Simulation summary

According to r2SCAN meta-GGA, largely disordered PbZr on amorphous Al2O3 with 4.5 O/nm² between them (remark: a learned potential made the glass; this method failed its lab check) has an effective gate work function φm,eff of 3.928 eV.
According to r2SCAN meta-GGA, Co3Hf on amorphous HfSiO4 (remark: a learned potential made the glass; this method failed a lab check: effective work function on HfO₂) has an effective gate work function φm,eff of 4.167 eV.
At the r2SCAN meta-GGA level, the Re3Os/zirconia interface (remark: a learned potential made the glass; this method failed a lab check: effective work function on HfO₂) shows an effective gate work function φm,eff of 4.352 eV.
At the r2SCAN meta-GGA level, Ca3Al on amorphous SiO2 (remark: a learned potential made the glass) shows an effective gate work function φm,eff of 2.891 eV and a work function Φ of the detached electrode of 2.758 eV.
At the r2SCAN meta-GGA level, the crystalline Ta3MoC4/hafnium oxide interface (remark: a learned potential made the glass; this method failed its lab check) shows an effective gate work function φm,eff of 4.049 eV.
According to r2SCAN meta-GGA, the largely disordered Pd3Ca/alumina interface, with 7 interfacial O atoms per nm² (remark: a learned potential made the glass; this method failed its lab check) has an effective gate work function φm,eff of 4.897 eV.
At the r2SCAN meta-GGA level, the Ir3Cd/alumina interface (remark: a learned potential made the glass; this method failed a lab check: effective work function on HfO₂) shows an effective gate work function φm,eff of 4.356 eV.
At the r2SCAN meta-GGA level, crystalline Zr3WC4 on amorphous HfO2 with 2 O/nm² between them (remark: a learned potential made the glass; this method failed its lab check) shows an effective gate work function φm,eff of 4.918 eV.
At the r2SCAN meta-GGA level, the CrTc/zirconia interface (remark: a learned potential made the glass; this method failed a lab check: effective work function on HfO₂) shows an effective gate work function φm,eff of 4.120 eV.
At the r2SCAN meta-GGA level, the AlPb/zirconia interface (remark: a learned potential made the glass; this method failed a lab check: effective work function on HfO₂) shows an effective gate work function φm,eff of 3.739 eV.
At the r2SCAN meta-GGA level, the Cr3Zr/hafnium oxide interface (remark: a learned potential made the glass; this method failed a lab check: effective work function on HfO₂) shows an effective gate work function φm,eff of 3.681 eV.
At the r2SCAN meta-GGA level, the Tc3Si/alumina interface (remark: a learned potential made the glass; this method failed a lab check: effective work function on HfO₂) shows an effective gate work function φm,eff of 4.28 eV.
At the r2SCAN meta-GGA level, PtSn on amorphous HfO2 (remark: a learned potential made the glass; this method failed a lab check: effective work function on HfO₂) shows an effective gate work function φm,eff of 4.43 eV.
According to r2SCAN meta-GGA, AlY on amorphous Al2O3 (remark: a learned potential made the glass; this method failed a lab check: effective work function on HfO₂) has an effective gate work function φm,eff of 3.48 eV.
At the r2SCAN meta-GGA level, the AlZn/zirconia interface (remark: a learned potential made the glass; this method failed a lab check: effective work function on HfO₂) shows an effective gate work function φm,eff of 3.761 eV.
At the r2SCAN meta-GGA level, the crystalline Nb3TiN4/hafnium oxide interface, with 2 interfacial O atoms per nm² (remark: a learned potential made the glass; this method failed its lab check) shows an effective gate work function φm,eff of 4.433 eV.